Simulation summary

N on I's site in ThNI (P4/nmm) (in the growth that favours it most) was studied in r2SCAN+rVV10 with HSE06 band edges, where its formation energy with Fermi level at valence band top (charge +1) equals 1.61 eV, its formation energy with Fermi level at valence band top (charge 0) equals 2.90 eV, its formation energy with Fermi level at valence band top (charge -1) equals 5.52 eV and its formation energy with Fermi level at valence band top (charge -2) equals 7.48 eV.